{"formula": "Ti6VBi2", "sg": "P-62m", "xc": "r2SCAN meta-GGA", "unscreened plasma frequency [eV]": 1.39, "√⟨v_F²⟩ [×10⁵ m/s]": 1.27, "interconnect figure of merit ρλ [×10⁻¹⁶ Ω m²]": 34.6, "min. plasma freq. [eV]": 1.33, "maximum plasma energy ħω_p [eV]": 1.50, "product of resistivity and electron mean free path along the most favourable axis [×10⁻¹⁶ Ω m²]": 28.6}
{"formula": "KNaNbOF5", "sg": "Pna21", "xc": "r2SCAN meta-GGA", "Nb a-axis RMS displacement at 298 K [Å]": 0.110, "rms displacement of Nb along the b axis at 298 K [Å]": 0.111, "u_rms,∥c(Nb, 298 K) [Å]": 0.104, "O a-axis RMS displacement at 298 K [Å]": 0.135, "rms displacement of O along the b axis at 298 K [Å]": 0.152, "u_rms,∥c(O, 298 K) [Å]": 0.162}